Simulation summary

- Al2MoO6 in P4_2/mnm, tetragonal: r2SCAN S_vib(50 K) 2.7 J/(mol K), S_vib(100 K) 17.1 J/(mol K), S_vib(200 K) 67.5 J/(mol K), S_vib(298 K) 120.6 J/(mol K), S_vib(600 K) 246.6 J/(mol K), S_vib(1000 K) 353.7 J/(mol K)
- In2NTi6 in Fm-3m, cubic: PBEsol+DMFT electronic specific-heat coefficient γ 51.327 mJ/(mol K²)
- B5BeSc3 in P-62m, hexagonal: a learned potential, harmonic, at constant volume, without any electrons' part, on a structure that the potential relaxed and DFT didn't MLIP harmonic CV(298 K) 148.5 J/(mol K)
- GaLi2Rh in F-43m, cubic: PBEsol+DMFT electronic specific-heat coefficient γ 3.148 mJ/(mol K²)
- Pd3Sr3Zn8 in Immm, orthorhombic: r2SCAN hull distance 50 meV atom⁻¹, cohesive energy Ec 2.51 eV per atom, electronic density of states at the Fermi level N(EF) 0.40 per eV per atom, Sommerfeld parameter γ from the bare DOS at EF 13.2 mJ/(mol K²), ρ_calc 6.60 g/cm³
- Ir2SiZn in P4/mmm, tetragonal: r2SCAN hull distance 45 meV atom⁻¹, cohesive energy Ec 5.59 eV per atom, electronic density of states at the Fermi level N(EF) 0.32 per eV per atom, Sommerfeld parameter γ from the bare DOS at EF 3.04 mJ/(mol K²), ρ_calc 14.87 g/cm³, E_form (SOC) -0.467 eV per atom
- K4P3 in Cmcm, orthorhombic: r2SCAN+rVV10 hull distance 6 meV atom⁻¹, cohesive energy Ec 2.57 eV per atom, electronic density of states at the Fermi level N(EF) 0.29 per eV per atom, Sommerfeld parameter γ from the bare DOS at EF 4.76 mJ/(mol K²), ρ_calc 2.02 g/cm³
- ZnIn2Te4 in I-4: PBEsol direction-averaged CLTE at 300 K 9.162 ppm/K, Gruneisen gamma at 300 K 0.649, Cp (300 K) 170.66 J/(mol K), entropy at 298.15 K 318.57 J/(mol K)
- Ge4In2Sr3 in C2/m, monoclinic: r2SCAN hull distance 36 meV atom⁻¹, cohesive energy Ec 3.41 eV per atom, electronic density of states at the Fermi level N(EF) 0.07 per eV per atom, Sommerfeld parameter γ from the bare DOS at EF 1.44 mJ/(mol K²), ρ_calc 5.40 g/cm³
- MoS4Se2Ta2 in P-6m2, hexagonal, ε_biax = +3% in the (0001) plane: PBEsol+DMFT electronic specific-heat coefficient γ 12.969 mJ/(mol K²)
- Ca3Cu3Si in C2/m, monoclinic: r2SCAN hull distance 62 meV atom⁻¹, cohesive energy Ec 3.46 eV per atom, electronic density of states at the Fermi level N(EF) 0.45 per eV per atom, Sommerfeld parameter γ from the bare DOS at EF 7.42 mJ/(mol K²), ρ_calc 3.69 g/cm³
- CN3Ti8 in C2/m, monoclinic: r2SCAN hull distance 37 meV atom⁻¹, cohesive energy Ec 6.20 eV per atom, electronic density of states at the Fermi level N(EF) 0.61 per eV per atom, Sommerfeld parameter γ from the bare DOS at EF 17.3 mJ/(mol K²), ρ_calc 4.82 g/cm³
- Ag7In2Mg3 in I4/mmm, tetragonal: r2SCAN hull distance 1 meV atom⁻¹, cohesive energy Ec 2.65 eV per atom, electronic density of states at the Fermi level N(EF) 0.25 per eV per atom, Sommerfeld parameter γ from the bare DOS at EF 7.0 mJ/(mol K²), ρ_calc 7.98 g/cm³
- GeHoLi in P-62m, hexagonal: r2SCAN hull distance 0.0 meV atom⁻¹, electronic density of states at the Fermi level N(EF) 0.04 per eV per atom, Sommerfeld parameter γ from the bare DOS at EF 0.30 mJ/(mol K²), ρ_calc 6.78 g/cm³
- Ca2Rh3CuSn4 in P-4m2: r2SCAN hull distance 73 meV atom⁻¹, cohesive energy Ec 4.28 eV per atom, electronic density of states at the Fermi level N(EF) 0.54 per eV per atom, Sommerfeld parameter γ from the bare DOS at EF 12.8 mJ/(mol K²), ρ_calc 7.19 g/cm³, E_form (SOC) -0.537 eV per atom
- GaHfIrPd in F-43m, cubic: r2SCAN hull distance 84 meV atom⁻¹, cohesive energy Ec 5.89 eV per atom, electronic density of states at the Fermi level N(EF) 0.50 per eV per atom, Sommerfeld parameter γ from the bare DOS at EF 4.68 mJ/(mol K²), ρ_calc 14.23 g/cm³, E_form (SOC) -0.780 eV per atom
- TaPd5Al4 in P4/mmm: r2SCAN hull distance 61 meV atom⁻¹, cohesive energy Ec 5.04 eV per atom, electronic density of states at the Fermi level N(EF) 0.41 per eV per atom, Sommerfeld parameter γ from the bare DOS at EF 9.7 mJ/(mol K²), ρ_calc 9.37 g/cm³, E_form (SOC) -0.752 eV per atom
- In5Mg3 in I4/mmm, tetragonal: r2SCAN hull distance 17 meV atom⁻¹, cohesive energy Ec 2.24 eV per atom, electronic density of states at the Fermi level N(EF) 0.36 per eV per atom, Sommerfeld parameter γ from the bare DOS at EF 6.88 mJ/(mol K²), ρ_calc 5.71 g/cm³
- Nb4Ni4Si7 in I4/mmm, tetragonal: r2SCAN, quasi-harmonic to first order, at constant pressure, with the electrons' part, if any heat capacity at constant pressure at 300 K (r2SCAN) 336 J/(mol K)
- Hg2MgTe3 in Cmc2_1, orthorhombic: r2SCAN+rVV10 Cv (T = 50 K) 80.4 J/(mol K), Cv (T = 100 K) 118.2 J/(mol K), Cv (T = 200 K) 139.2 J/(mol K), Cv (T = 298 K) 144.6 J/(mol K), Cv (T = 600 K) 148.2 J/(mol K), Cv (T = 1000 K) 149.4 J/(mol K)
- CSnTi2 in C2/m, monoclinic: PBEsol+DMFT electronic specific-heat coefficient γ 6.264 mJ/(mol K²)
- Hf6MnSe2 in P-62m: r2SCAN hull distance 111 meV atom⁻¹, cohesive energy Ec 5.70 eV per atom, electronic density of states at the Fermi level N(EF) 0.52 per eV per atom, Sommerfeld parameter γ from the bare DOS at EF 10.98 mJ/(mol K²), ρ_calc 12.54 g/cm³, E_form (SOC) -0.543 eV per atom
- Si35.9Sr6.8O14.9N42.4 glass: r2SCAN+rVV10 (remark: a learned potential made the glass) phonon entropy at 300 K 1.59 k_B per atom, vibrational zero-point energy 102 meV atom⁻¹
- S3Se3Sn2V in R3, rhombohedral, ε_biax = -1.2% in the (0001) plane: PBEsol+DMFT electronic specific-heat coefficient γ 9.459 mJ/(mol K²)
- Co2F8LiNi in Cmmm, orthorhombic: r2SCAN+U hull distance 16 meV atom⁻¹, electronic density of states at the Fermi level N(EF) 0.52 per eV per atom, Sommerfeld parameter γ from the bare DOS at EF 14.8 mJ/(mol K²), ρ_calc 4.25 g/cm³
- As4InSiZn2 in I-42m, tetragonal: r2SCAN hull distance 57 meV atom⁻¹, cohesive energy Ec 2.92 eV per atom, electronic density of states at the Fermi level N(EF) 0.44 per eV per atom, Sommerfeld parameter γ from the bare DOS at EF 8.24 mJ/(mol K²), ρ_calc 5.13 g/cm³
- Ag2Ga9In3 in Immm, orthorhombic: r2SCAN hull distance 86 meV atom⁻¹, cohesive energy Ec 2.69 eV per atom, electronic density of states at the Fermi level N(EF) 0.33 per eV per atom, Sommerfeld parameter γ from the bare DOS at EF 10.9 mJ/(mol K²), ρ_calc 7.11 g/cm³
- CuGe2In3La3 in P-62m, hexagonal: r2SCAN hull distance 37 meV atom⁻¹, cohesive energy Ec 4.11 eV per atom, electronic density of states at the Fermi level N(EF) 0.57 per eV per atom, Sommerfeld parameter γ from the bare DOS at EF 12.06 mJ/(mol K²), ρ_calc 7.21 g/cm³
- FLaS in P-6m2, hexagonal: PBEsol entropy at 298.15 K 88.41 J/(mol K)
- HfO4Sn in Pmmm, orthorhombic: r2SCAN wavenumber of the lowest-lying optical phonon at the Brillouin zone centre (negative if imaginary) 64.22 cm⁻¹, direction-averaged CLTE at 300 K 2.733 ppm/K, Gruneisen gamma at 300 K 0.703, Cp (300 K) 112.86 J/(mol K), entropy at 298.15 K 112.80 J/(mol K)
- Hf4In3Nb in P4/mmm, tetragonal: r2SCAN hull distance 69 meV atom⁻¹, cohesive energy Ec 5.04 eV per atom, electronic density of states at the Fermi level N(EF) 0.55 per eV per atom, Sommerfeld parameter γ from the bare DOS at EF 10.40 mJ/(mol K²), ρ_calc 11.24 g/cm³, E_form (SOC) -0.160 eV per atom
- Zn2CoF6 in P42/mnm: PET-OMat, harmonic, at constant volume, on a structure that the potential relaxed and DFT didn't MLIP harmonic CV(298 K) 197.1 J/(mol K)